tetragonal Sc₂Te (#129) / r²SCAN / unit cell volume 136.7 Å³ / number of atoms in the cell 6 / volume per atom 22.78 Å³
ReO3-type calcium hexafluorozirconate / rMS-RPBEl / unit cell volume 656.6 Å³ / number of formula units Z 4 / volume per atom 20.52 Å³
monoclinic Mg₂BaSi₂O₇ (#15) / PBEsol / unit cell volume 1256 Å³ / number of atoms in the cell 96
epsilon-HFeO₂ / r²SCAN / unit cell volume (8 atoms) 66.91 Å³
orthorhombic MoP (molybdenum phosphide) (#62) / HSE06 / unit cell volume (8 atoms) 113.5 Å³
tetragonal MnCs₂F₂Cl₄ (#139) / r²SCAN+rVV10 / unit cell volume 472.9 Å³ / number of formula units Z 2
monoclinic gallium(III) sulfide (#9) / WC / unit cell volume 424.8 Å³ / number of formula units Z 4
tetragonal Bi₂RhY (#129) / PET-MAD-S 1.6 (machine-learned potential) / unit cell volume 196.8 Å³ / number of formula units Z 2
monoclinic GaHgCuGeTe₅ (#5) / HSE06 / unit cell volume 1110 Å³ / number of atoms in the cell 36
orthorhombic silicon diselenide (#72) / PBE+D3(BJ) / unit cell volume (Z = 4) 324.6 Å³
AgSb2AlS5 (P3m1) / r²SCAN+rVV10 / unit cell volume 187.3 Å³ / number of formula units Z 1 / volume per atom 20.81 Å³
tetragonal Al₄GaAgS₈ (#111) / r²SCAN / unit cell volume 303.9 Å³ / number of atoms in the cell 14
monoclinic MnCoBaOS₂ (#11) / r²SCAN / unit cell volume 252.5 Å³ / number of formula units Z 2
tetragonal RuV₅Si₂ (#115) / HSEsol / unit cell volume 98.00 Å³ / number of formula units Z 1
orthorhombic FeNi₃ (#59) / MACE-MPA-0 (machine-learned potential) / unit cell volume 89.06 Å³ / number of formula units Z 2
InGaPSb (Pmm2) / PBEsol+D3 / unit cell volume 107.5 Å³ / number of formula units Z 1
tetragonal ZrCa₂F₈ (#121) / r²SCAN / unit cell volume (Z = 2) 303.4 Å³
trigonal Mg₃Sn₃Se₅Te (#156) / CAM-B3LYP / unit cell volume 400.3 Å³ / number of atoms in the cell 12
trigonal HfRb₂Br₆ (#164) / r²SCAN+rVV10 / unit cell volume (9 atoms) 292.6 Å³ / volume per atom 32.51 Å³
orthorhombic Cd₃F₂Br₃Cl (#42) / SevenNet-0 (machine-learned potential) / unit cell volume 1102 Å³ / number of formula units Z 4
monoclinic Ga₃Sc₆Cd₂Mg (#12) / HSE06 / unit cell volume 489.0 Å³ / number of atoms in the cell 24
trigonal HfSi₃C₄ (#156) / GFN1-xTB (tight binding) / unit cell volume 100.4 Å³ / number of atoms in the cell 8 / volume per atom 12.55 Å³
B1 zirconium nitride / LDA / unit cell volume (8 atoms) 93.07 Å³
rock-salt KBr (Fm-3m) / r²SCAN / unit cell volume (Z = 4) 288.6 Å³
rhombohedral Pb₅S₃Te₂ (#166) / MACE-MPA-0 (machine-learned potential) / unit cell volume (hexagonal axes) 912.8 Å³ / number of formula units Z 3
Hg7Zn24SnSe32 (Cm) / HSEsol / unit cell volume (Z = 2) 3058 Å³ / volume per atom 23.89 Å³
tetragonal MoVZrN₃ (#107) / r²SCAN (remark: doubtful: a missing or small moment may come from starting with too little spin, or none) / unit cell volume (Z = 2) 127.6 Å³ / volume per atom 10.63 Å³
tetragonal Pt₃Ti₃Ge₂Si (#119) / WC / unit cell volume (Z = 2) 308.5 Å³
monoclinic CaSrI₃Br (#12) / LDA / unit cell volume 898.3 Å³ / number of formula units Z 4 / volume per atom 37.43 Å³
orthorhombic Ta₃Ti₃Ge₄ (#38) / r²SCAN / unit cell volume 322.9 Å³ / number of atoms in the cell 20
hexagonal AlTiHf (#194) / r²SCAN / unit cell volume (Z = 2) 109.9 Å³
trigonal ThIBr (#156) / r²SCAN+rVV10 / unit cell volume (Z = 1) 97.74 Å³